Calculations on FHZn (Pmn2_1, #31) with evGW0@PBEsol yield an onset of strong absorption (10 per μm) of 5.267 eV, a reflectance at 589 nm of 9.301 %, a refractive index at 589 nm of 1.878, an extinction coefficient at 589 nm of 0.000, a refractive index at 193 nm of 2.006 and an extinction coefficient at 193 nm of 1.474. With r2SCAN, we obtain for BaS3V (Cc, #9) a quadrupole coupling size (V) of 11.2 MHz and a highest NQR line (V) of 2.39 MHz. With r2SCAN, we obtain for Co2Sn2Ti (Pmmn, #59) a site moments (Ti) of -0.11 μB. Calculations on N at the O position (N_O) in a-InO (atomic ratio In:O = 40:60) with HSE06 (remark: this method missed its lab check; a learned potential made the glass; often inside a band) yield a standard deviation over sites of the vertical level above valence band (charge 0 to -1) of 0.30 eV. Calculations on Au3Bi2Cs2K (R-3m, #166) with r2SCAN+rVV10 yield a distance to the next valence band of 0.13 eV. With r2SCAN, we obtain for O28S8Sr2Ti (P2_1/c, #14) a hole mass (along a) of 4.3 m_e. With HSE06, we obtain for Ge on Ta's site in amorphous Ta2O5 (mean over sites) (remark: this method failed its lab check; a learned potential made the glass) an effective correlation energy U (charge -2) of -1.70 eV. Calculations on CaCrMg2N4 (Pmn2_1, #31) (300 K) with r2SCAN yield a frequency below which heat is carried (50%) of 75 cm-1 and a frequency below which heat is carried (90%) of 228 cm-1. Calculations on the Ca3N2 (01-12) surface (R-3c, #167) (Ca-terminated, with N beneath, from the bulk band edges) with r2SCAN yield a surface ionization energy of 3.08 eV. With r2SCAN+rVV10 with HSE06 band edges, we obtain for Sb on Se's site in GeAsSe (C2/m) (in the growth that favours it most) a formation energy with Fermi level at valence band top (charge +1) of 0.32 eV, a formation energy with Fermi level at valence band top (charge 0) of 0.83 eV and a formation energy with Fermi level at valence band top (charge -1) of 2.26 eV. With vdW-DF-cx, we obtain for FSiY (Cmcm, #63) a formation energy of -2.23 eV per atom. Calculations on AlS3Y4 (I4/mmm, #139) with PET-OMat-S (machine-learned potential) yield an elastic constant C44 of 29.24 GPa, a Poisson's ratio (Hill average) of 0.257, a longitudinal speed of sound in a polycrystal of 5.506 km/s, a transverse speed of sound in a polycrystal of 3.148 km/s and an elastic Debye temperature of 368.0 K. Calculations on PtTm2 (Pnma, #62) with r2SCAN yield an interband ε2 (3 eV) of 8.2 and an interband ε2 (5 eV) of 8.2. Calculations on KSb5S8 (Pc) with PBEsol yield a formation energy of -0.42 eV per atom. Calculations on a dilute Co solute in Cu2HgSnS4 (I-42m) with r2SCAN (remark: it replaces Hg) yield a heat of solution at saturation of 0.18 eV, a change of volume of -15.6 Å³ per solute atom and a solute moment of 2.3 μB. With r2SCAN+rVV10, we obtain for C8H10Cl2MnN4O2 (C2/c, #15) an elastic constant (C46) of -1.9 GPa.